Li5N (C2/c); PET-MAD, harmonic, on a structure that the potential relaxed and DFT didn't; upper-to-lower edge frequency ratio of the lowest phonon band gap (machine-learning potential, 1 if no gap): 1.03; vibrational zero-point energy calculated with a machine learning force field: 63.9 meV per atom; MLIP vibrational entropy S_vib at 298 K: 111.6 J/(mol K)
SnMo2O5 (P2_1/c); PET-MAD, harmonic, on a structure that the potential relaxed and DFT didn't; upper-to-lower edge frequency ratio of the lowest phonon band gap (machine-learning potential, 1 if no gap): 1; vibrational zero-point energy calculated with a machine learning force field: 62.0 meV per atom; MLIP vibrational entropy S_vib at 298 K: 160.0 J/(mol K)
LaYGa2O6 (R3); a learned potential, harmonic, on a structure that the potential relaxed and DFT didn't; upper-to-lower edge frequency ratio of the lowest phonon band gap (machine-learning potential, 1 if no gap): 1.05; vibrational zero-point energy calculated with a machine learning force field: 63.0 meV per atom; MLIP vibrational entropy S_vib at 298 K: 201 J/(mol K)
La2NiMnO6 (lanthanum nickel manganite) (R32); a learned potential, harmonic, on a structure that the potential relaxed and DFT didn't; upper-to-lower edge frequency ratio of the lowest phonon band gap (machine-learning potential, 1 if no gap): 1; vibrational zero-point energy calculated with a machine learning force field: 60.7 meV per atom; MLIP vibrational entropy S_vib at 298 K: 210 J/(mol K)
Sr2LaGaS5 (Pnma); PET-MAD, harmonic, on a structure that the potential relaxed and DFT didn't; upper-to-lower edge frequency ratio of the lowest phonon band gap (machine-learning potential, 1 if no gap): 1.35; vibrational zero-point energy calculated with a machine learning force field: 31.5 meV per atom; MLIP vibrational entropy S_vib at 298 K: 320.4 J/(mol K)
YVCo3 (Pmmn); PET-OMat, harmonic, on a structure that the potential relaxed and DFT didn't; upper-to-lower edge frequency ratio of the lowest phonon band gap (machine-learning potential, 1 if no gap): 1; vibrational zero-point energy calculated with a machine learning force field: 31.6 meV per atom; MLIP vibrational entropy S_vib at 298 K: 162.5 J/(mol K)
W3Se5S5 (P1); a learned potential, harmonic, on a structure that the potential relaxed and DFT didn't; upper-to-lower edge frequency ratio of the lowest phonon band gap (machine-learning potential, 1 if no gap): 1.17; vibrational zero-point energy calculated with a machine learning force field: 42.8 meV per atom; MLIP vibrational entropy S_vib at 298 K: 384 J/(mol K)
Ba6V4SeS15 (R3c); a learned potential, harmonic, on a structure that the potential relaxed and DFT didn't; upper-to-lower edge frequency ratio of the lowest phonon band gap (machine-learning potential, 1 if no gap): 1.07; vibrational zero-point energy calculated with a machine learning force field: 36.7 meV per atom; MLIP vibrational entropy S_vib at 298 K: 900 J/(mol K)
ScMo (P4/nmm); a learned potential, harmonic, on a structure that the potential relaxed and DFT didn't; upper-to-lower edge frequency ratio of the lowest phonon band gap (machine-learning potential, 1 if no gap): 1; vibrational zero-point energy calculated with a machine learning force field: 35.7 meV per atom; MLIP vibrational entropy S_vib at 298 K: 58.0 J/(mol K)
Ti5Ge (P2_1/m); PET-OMat, harmonic, on a structure that the potential relaxed and DFT didn't; upper-to-lower edge frequency ratio of the lowest phonon band gap (machine-learning potential, 1 if no gap): 1; vibrational zero-point energy calculated with a machine learning force field: 33.0 meV per atom; MLIP vibrational entropy S_vib at 298 K: 187.2 J/(mol K)
Ca4P2Se (I-42d); PET-MAD, harmonic, on a structure that the potential relaxed and DFT didn't; upper-to-lower edge frequency ratio of the lowest phonon band gap (machine-learning potential, 1 if no gap): 1; vibrational zero-point energy calculated with a machine learning force field: 33.2 meV per atom; MLIP vibrational entropy S_vib at 298 K: 219.8 J/(mol K)
PdSc2O4 (Cmce); PET-MAD, harmonic, on a structure that the potential relaxed and DFT didn't; upper-to-lower edge frequency ratio of the lowest phonon band gap (machine-learning potential, 1 if no gap): 1; vibrational zero-point energy calculated with a machine learning force field: 68.3 meV per atom; MLIP vibrational entropy S_vib at 298 K: 122.5 J/(mol K)
Nb5Si2 (P4/mbm); PET-MAD, harmonic, on a structure that the potential relaxed and DFT didn't; upper-to-lower edge frequency ratio of the lowest phonon band gap (machine-learning potential, 1 if no gap): 1.15; vibrational zero-point energy calculated with a machine learning force field: 40.4 meV per atom; MLIP vibrational entropy S_vib at 298 K: 193.2 J/(mol K)
MgAlPO (P2); PET-MAD, harmonic, on a structure that the potential relaxed and DFT didn't; upper-to-lower edge frequency ratio of the lowest phonon band gap (machine-learning potential, 1 if no gap): 1; vibrational zero-point energy calculated with a machine learning force field: 64.7 meV per atom; MLIP vibrational entropy S_vib at 298 K: 70.4 J/(mol K)
NaCa2GdFe4Ti8O24 (Pmm2); a learned potential, harmonic, on a structure that the potential relaxed and DFT didn't; upper-to-lower edge frequency ratio of the lowest phonon band gap (machine-learning potential, 1 if no gap): 1; vibrational zero-point energy calculated with a machine learning force field: 66.0 meV per atom; MLIP vibrational entropy S_vib at 298 K: 752 J/(mol K)
Hg5Te4Se (I-4); a learned potential, harmonic, on a structure that the potential relaxed and DFT didn't; upper-to-lower edge frequency ratio of the lowest phonon band gap (machine-learning potential, 1 if no gap): 1.23; vibrational zero-point energy calculated with a machine learning force field: 17.1 meV per atom; MLIP vibrational entropy S_vib at 298 K: 528 J/(mol K)